Calculated properties

Task: estimate the MACE-MPA-0 (machine-learned potential) result for TiPd (P4/mmm).
Answer: energy of formation -0.5 eV/atom

Task: estimate the r²SCAN+rVV10 result for Rb2PbCl6 (Fm-3m).
Answer: mean on site force constant (Rb) 17 N/m, mean on site force constant (Pb) 232 N/m and mean on site force constant (Cl) 62 N/m

Task: estimate the r²SCAN+rVV10 and r²SCAN result for As₂Cs₂Sn (Ibam, no. 72).
Answer: hole Frohlich coupling 2.37, hole polaron binding 35 meV, hole polaron mass 1.5 m_e and mean longitudinal polar phonon 14 meV

Task: estimate the r²SCAN+rVV10 result for Ag₂Br₂ClCu (Cmc2₁, no. 36).
Answer: quadrupole coupling size (Cl) 9.39 MHz and highest NQR line (Cl) 4.85 MHz

Q: What does DFT (r2SCAN) give for NbO(AsO4) (P4/n)?
A: The electrons per atom (filled shells, Nb 4d) is 2.5, the band centre from the valence band top (filled shells, Nb 4d) is -3.34 eV, the electrons per atom (filled shells, As 4s) is 0.5, the band centre from the valence band top (filled shells, As 4s) is -8.71 eV, the electrons per atom (filled shells, As 4p) is 1.1 and the band centre from the valence band top (filled shells, As 4p) is -4.96 eV.

Task: estimate the DFT (r2SCAN) result for Cu₂In₇La₃ (R3̄m, no. 166).
Answer: states at the Fermi level per eV per atom of its element (La 5d) 0.99, states at the Fermi level per eV per atom of its element (La 4f) 0.072, states at the Fermi level per eV per atom of its element (Cu 3d) 0.056, states at the Fermi level per eV per atom of its element (In 5s) 0.031 and states at the Fermi level per eV per atom of its element (In 5p) 0.24

Q: What does hybrid DFT (HSE06) give for Li₅O₅Pt (C2/m, no. 12)?
A: The sizes of the largest moments within atomic spheres (Pt) is 0.39 μB and the sizes of the largest moments within atomic spheres (O) is 0.28 μB.

Task: estimate the r²SCAN + spin-orbit coupling result for p-type conduction in silver niobate (Cmcm, no. 63) (remark: The undoped crystal's own electrons and holes change the coefficient by 10 μV/K or more up to 10¹⁸ per cm³ at 900 K, and the second set's often at heavier doping and lower temperature too. Those values hang on the gap, and on giving electrons and holes the same relaxation time. r2SCAN usually makes a gap too narrow. HSE06 gives these bands a gap of 2.36 eV).
Answer: Seebeck coefficient at 300 K (doping 1e+18 per cm³) 594 μV/K, Seebeck coefficient at 300 K (doping 1e+19 per cm³) 400 μV/K, Seebeck coefficient at 300 K (doping 1e+20 per cm³) 236 μV/K and Seebeck coefficient at 300 K (doping 1e+21 per cm³) 145 μV/K

Task: estimate the hybrid DFT (HSE06) result for Cr₂O₉Sr₃Zr (C2, no. 5).
Answer: sizes of the largest moments within atomic spheres (Cr) 1.65 μB

Q: What does PET-OMat-S (machine-learned potential) give for AsO₄Ru (I4₁md, no. 109)?
A: The bulk modulus is 152 GPa.

Q: What does r²SCAN+rVV10 give for Sr(111) on Ta2O5(100) (B-type pentoxide structure) (remark: this method failed its lab check)?
A: The work of separation is 1.61 J/m², the work of adhesion (at most twice the metal's surface energy) is 0.86 J/m² and the contact angle is 0 degrees.

Task: estimate the DFT (r2SCAN) result for an interstitial H atom (Hᵢ) in MoNb₂W (Immm, no. 71).
Answer: binding energy of one added H atom 0.10 eV, volume that one added H atom takes up 3.3 Å³ and change of the cell's net moment with one H atom added 0.00 μB

Task: estimate the DFT (r2SCAN) result for In₃LaSc₅ (P6̄2m, no. 189).
Answer: largest spin moment within a sphere 0.30 μB

Q: What does r²SCAN+rVV10 give for a configurationally random alloy of AgInₓAl₁₋ₓTe₂ (x = 0.25) (I4̄2d, no. 122)?
A: The volume is 31 Å³/atom.

Q: What does DFT (r2SCAN) give for AlLa₉Sn₂ (P4/mmm, no. 123)?
A: The volume is 32 Å³/atom.

Q: What does DFT (r2SCAN) give for Si₀.₃Te₀.₇O₂ glass (remark: a learned potential made the glass)?
A: The static dielectric constant is 17.545.

Task: estimate the DFT (PBEsol) result for Cu₂In₂S₃Te (C2, no. 5).
Answer: mean distance from S to its 4 nearest neighbours 2.400 Å and mean distance from Te to its 4 nearest neighbours 2.659 Å

Task: estimate the r²SCAN+rVV10 with HSE06 band edges result for Fm-3m Al(110) on Cc Cu2SnS3(010) (remark: this method failed a lab check: a barrier's change between two metals on one substrate).
Answer: electron barrier 0.0263 eV and hole barrier 0.576 eV

Task: estimate the r²SCAN+rVV10 with HSE06 band edges result for a missing Cs atom (v_Cs) in CdCsHoTe₃ (Cmcm, no. 63) (in the growth that favours it most).
Answer: formation energy with Fermi level in mid gap 0.14 eV

Q: What does DFT (r2SCAN) give for As₄Co₃IrLa₂ (P4̄m2, no. 115)?
A: The states at the Fermi level per eV per atom of its element (La 5d) is 0.45, the states at the Fermi level per eV per atom of its element (La 4f) is 0.084, the states at the Fermi level per eV per atom of its element (Co 3d) is 0.64, the states at the Fermi level per eV per atom of its element (Ir 5d) is 0.45, the states at the Fermi level per eV per atom of its element (As 4s) is 0.020 and the states at the Fermi level per eV per atom of its element (As 4p) is 0.22.

Task: estimate the DFT (r2SCAN) result for Al₂NiTi₆ (P6̄2m, no. 189).
Answer: volume 16 Å³/atom

Q: What does DFT (r2SCAN) give for Sr2Au7Zn12 (P-6)?
A: The elastic constant (C11) is 111 GPa, the elastic constant (C12) is 76.6 GPa, the elastic constant (C13) is 70.8 GPa, the elastic constant (C33) is 111 GPa and the elastic constant (C44) is 28.8 GPa.

Q: What does DFT (r2SCAN) give for Ca3Pd4Sn4 (Immm)?
A: The resistivity times mean free path along worst axis is 33.8 ×10⁻¹⁶ Ω m².

Task: estimate the r²SCAN's bands fitted to HSE06's (with spin-orbit coupling) result for GePtTe (P2₁3, no. 198) (temperature: 300, bands: hse06, carriers: holes, doping: 19).
Answer: band gap of the bands used, in HSE06 with spin-orbit coupling 0.54 eV